First-principles data

crystal & theory & superconducting temperature by isotropic Eliashberg theory in r2SCAN, with any correction for spin-orbit coupling [K] \\
\hline
B2 ScRu & isotropic Eliashberg theory in r²SCAN & 0.1 \\